compound, space group, system, method, remark, result, experiment
Hf3MgN4, R-3m, element: Mg, "r2SCAN, harmonic", -, high-to-low edge ratio of the lowest-lying vibrational band gap at the r2SCAN level (1 if no gap opens) 1.07; zero-point energy (r2SCAN) 62.5 meV atom⁻¹; r²SCAN-calculated S_vib at 298 K 164.8 J/(mol K); average vibrational frequency of Mg (r2SCAN) 285 cm⁻¹; magnesium mean force constant ⟨F⟩ calculated with r2SCAN 123 N/m; RMS displacement of Mg along one axis at 0 K (r2SCAN) 0.0512 Å, -
BiLaO2Se, P21/m, -, r²SCAN, -, phonon entropy at 50 K 22.0 J/(mol K); phonon entropy at 100 K 59.0 J/(mol K); phonon entropy at 200 K 118.5 J/(mol K); phonon entropy at 298 K 161.0 J/(mol K); phonon entropy at 600 K 243.0 J/(mol K); phonon entropy at 1000 K 305.5 J/(mol K), -
a-Ni34Zr25Ti24P17 (at.%), -, -, r²SCAN, a learned potential made the glass, lattice vibrational entropy at 300 K 3.66 k_B per atom; vibrational zero-point energy 36.5 meV atom⁻¹, -
Nb3Ti, P4/mmm, -, r²SCAN, -, E_hull 41 meV atom⁻¹; cohesive energy 5.95 eV atom⁻¹; total density of states (TDOS) at E_F 1.47 per eV per atom; bare electronic specific heat coefficient γ 13.88 mJ/(mol K²); mass density 7.59 g/cm3, "Ti0.25Nb0.75 (alloy, Im-3m): Sommerfeld coefficient = 10.22 mJ/(mol K²) (normal state, low-temperature specific heat)"
Ga3ZnMg4Ba2, P-4m2, -, r²SCAN, -, E_hull 74 meV atom⁻¹; cohesive energy 2.35 eV atom⁻¹; total density of states (TDOS) at E_F 0.68 per eV per atom; bare electronic specific heat coefficient γ 15.9 mJ/(mol K²); mass density 4.10 g/cm3, -
Ba4InI2Br, P2/m, -, r2SCAN+rVV10, -, E_hull 44 meV atom⁻¹; cohesive energy 3.42 eV atom⁻¹; total density of states (TDOS) at E_F 0.36 per eV per atom; bare electronic specific heat coefficient γ 6.88 mJ/(mol K²); mass density 4.87 g/cm3; formation energy per atom including spin-orbit coupling -1.418 eV atom⁻¹, -
Pd5Sr, P6/mmm, -, GGA-PBEsol, -, lowest zone-centre optic mode frequency (negative when imaginary) 64.32 cm⁻¹; direction-averaged CLTE at 300 K 10.87 ×10⁻⁶ K⁻¹; Gruneisen gamma at 300 K 1.853; molar heat capacity at constant pressure and 300 K 150.12 J/(mol K); entropy at 298.15 K 236.88 J/(mol K), -
RhCoCaSi2, I-4m2, -, r²SCAN, -, E_hull 21 meV atom⁻¹; cohesive energy 5.09 eV atom⁻¹; total density of states (TDOS) at E_F 0.31 per eV per atom; bare electronic specific heat coefficient γ 3.60 mJ/(mol K²); mass density 5.45 g/cm3, -
BaTiH4, R-3m, "(11-20) surface, 3.4 Å film", PBEsol+DMFT, -, Sommerfeld coefficient γ 26.532 mJ/(mol K²), -
Cr4TaTi, F-43m, "(110) biaxial strain, ε = -2%", PBEsol+DMFT, -, Sommerfeld coefficient γ 10.290 mJ/(mol K²), -
CoFeHfSc, F-43m, -, r²SCAN, -, E_hull 101 meV atom⁻¹; cohesive energy 5.13 eV atom⁻¹; total density of states (TDOS) at E_F 0.29 per eV per atom; bare electronic specific heat coefficient γ 2.76 mJ/(mol K²); mass density 9.12 g/cm3; formation energy per atom including spin-orbit coupling -0.195 eV atom⁻¹, -
NiGd3Si2, Pnma, -, r²SCAN, -, E_hull 0.0 meV atom⁻¹; cohesive energy 5.10 eV atom⁻¹; total density of states (TDOS) at E_F 0.45 per eV per atom; bare electronic specific heat coefficient γ 6.42 mJ/(mol K²); mass density 7.25 g/cm3, "density = 7.27 g/cm³ (X-ray density, X-ray diffraction)"
Sr2Au5Sb3, Ibam, -, r2SCAN+rVV10, -, E_hull 62 meV atom⁻¹; cohesive energy 3.68 eV atom⁻¹; total density of states (TDOS) at E_F 0.33 per eV per atom; bare electronic specific heat coefficient γ 7.8 mJ/(mol K²); mass density 10.42 g/cm3; formation energy per atom including spin-orbit coupling -0.548 eV atom⁻¹, -
CoFe5Mn2Hf4, C2/m, -, PBEsol+DMFT, -, Sommerfeld coefficient γ 67.20 mJ/(mol K²), -
Au3PdCa2, Pmm2, -, r²SCAN, -, E_hull 55 meV atom⁻¹; cohesive energy 3.79 eV atom⁻¹; total density of states (TDOS) at E_F 0.32 per eV per atom; bare electronic specific heat coefficient γ 4.44 mJ/(mol K²); mass density 9.73 g/cm3; formation energy per atom including spin-orbit coupling -0.699 eV atom⁻¹, -
Ir2CoV, P4/mmm, -, r²SCAN, -, E_hull 44 meV atom⁻¹; cohesive energy 6.30 eV atom⁻¹; total density of states (TDOS) at E_F 0.58 per eV per atom; bare electronic specific heat coefficient γ 5.44 mJ/(mol K²); mass density 15.84 g/cm3; formation energy per atom including spin-orbit coupling -0.388 eV atom⁻¹, -
Hf2Fe3Ga4, Fmmm, -, r²SCAN, -, E_hull 21 meV atom⁻¹; cohesive energy 4.58 eV atom⁻¹; total density of states (TDOS) at E_F 0.34 per eV per atom; bare electronic specific heat coefficient γ 7.11 mJ/(mol K²); mass density 9.92 g/cm3; formation energy per atom including spin-orbit coupling -0.347 eV atom⁻¹, -
SnTa3, Pm-3n, -, r²SCAN, -, gravimetric heat capacity (T = 300 K) 0.152 J g⁻¹ K⁻¹; electronic specific heat C_el 2.8 J/(mol K), -
InNiZr4, P4/mcc, external pressure of 6 GPa, PBEsol+DMFT, -, Sommerfeld coefficient γ 16.362 mJ/(mol K²), -
IrY6Te2, P-62m, -, r2SCAN+rVV10, -, E_hull 22 meV atom⁻¹; cohesive energy 5.25 eV atom⁻¹; total density of states (TDOS) at E_F 0.81 per eV per atom; bare electronic specific heat coefficient γ 17.19 mJ/(mol K²); mass density 6.78 g/cm3; formation energy per atom including spin-orbit coupling -0.951 eV atom⁻¹, -
GaBa3Sb2O9, P-3m1, -, r²SCAN, -, E_hull 30 meV atom⁻¹; cohesive energy 4.98 eV atom⁻¹; total density of states (TDOS) at E_F 0.05 per eV per atom; bare electronic specific heat coefficient γ 1.8 mJ/(mol K²); mass density 6.98 g/cm3; formation energy per atom including spin-orbit coupling -2.333 eV atom⁻¹, -
Ga2TaZr3, Fmm2, -, r²SCAN, -, E_hull 56 meV atom⁻¹; cohesive energy 5.58 eV atom⁻¹; total density of states (TDOS) at E_F 0.71 per eV per atom; bare electronic specific heat coefficient γ 10.08 mJ/(mol K²); mass density 8.53 g/cm3; formation energy per atom including spin-orbit coupling -0.463 eV atom⁻¹, -
Co4CuO5, P-1, -, "harmonic phonons (r2SCAN+U+rVV10, with PBEsol+U's Born charges)", -, "high-to-low edge ratio of the lowest vibrational band gap in r2SCAN with a Hubbard U correction (1 if no gap exists) 1; zero-point energy (r2SCAN+U) 55.3 meV atom⁻¹; S_vib (298 K, r2SCAN+U) 209 J/(mol K); harmonic isochoric heat capacity at 298 K from r2SCAN with a Hubbard U correction 207 J/(mol K); heat capacity per unit volume at 298 K in the harmonic approximation (r2SCAN+U with van der Waals corrections) 3.60 MJ/(m³·K)", -
HfRhPt2, P4/mmm, -, r²SCAN, -, E_hull 0.0 meV atom⁻¹; cohesive energy 6.87 eV atom⁻¹; total density of states (TDOS) at E_F 0.72 per eV per atom; bare electronic specific heat coefficient γ 6.76 mJ/(mol K²); mass density 17.81 g/cm3; formation energy per atom including spin-orbit coupling -1.064 eV atom⁻¹, -
Ti3CuS6, R-3, element: Cu, "r2SCAN, harmonic", -, high-to-low edge ratio of the lowest-lying vibrational band gap at the r2SCAN level (1 if no gap opens) 1; zero-point energy (r2SCAN) 41.8 meV atom⁻¹; r²SCAN-calculated S_vib at 298 K 271 J/(mol K); average vibrational frequency of Cu (r2SCAN) 85 cm⁻¹; copper mean force constant ⟨F⟩ calculated with r2SCAN 31 N/m; RMS displacement of Cu along one axis at 0 K (r2SCAN) 0.0581 Å, -
Pb3Pd2RhY2Yb, Amm2, -, r²SCAN, -, E_hull 3 meV atom⁻¹; cohesive energy 4.37 eV atom⁻¹; total density of states (TDOS) at E_F 0.85 per eV per atom; bare electronic specific heat coefficient γ 18.00 mJ/(mol K²); mass density 10.66 g/cm3; formation energy per atom including spin-orbit coupling -0.785 eV atom⁻¹, -
Ti8C2N3, C2/m, -, r²SCAN, -, E_hull 30 meV atom⁻¹; cohesive energy 6.48 eV atom⁻¹; total density of states (TDOS) at E_F 0.51 per eV per atom; bare electronic specific heat coefficient γ 15.6 mJ/(mol K²); mass density 4.84 g/cm3, -
Ti3Ni12Sb, P4/mmm, -, r²SCAN, -, E_hull 20 meV atom⁻¹; cohesive energy 4.89 eV atom⁻¹; total density of states (TDOS) at E_F 0.40 per eV per atom; bare electronic specific heat coefficient γ 15.2 mJ/(mol K²); mass density 8.61 g/cm3; formation energy per atom including spin-orbit coupling -0.361 eV atom⁻¹, -
Pd2MgCa, P4/mmm, -, r²SCAN, -, E_hull 65 meV atom⁻¹; cohesive energy 3.63 eV atom⁻¹; total density of states (TDOS) at E_F 0.30 per eV per atom; bare electronic specific heat coefficient γ 2.80 mJ/(mol K²); mass density 6.23 g/cm3, -
TiAl3 (titanium trialuminide), Pmmm, -, PBEsol+DMFT, -, Sommerfeld coefficient γ 5.392 mJ/(mol K²), -
CuSn2Sb3, Cc, -, r2SCAN+rVV10, -, E_hull 39 meV atom⁻¹; cohesive energy 3.21 eV atom⁻¹; total density of states (TDOS) at E_F 0.05 per eV per atom; bare electronic specific heat coefficient γ 0.78 mJ/(mol K²); mass density 5.90 g/cm3; formation energy per atom including spin-orbit coupling 0.030 eV atom⁻¹, -
Ni2LaSi2N, P4/mmm, -, PBEsol+DMFT, -, Sommerfeld coefficient γ 3.408 mJ/(mol K²), -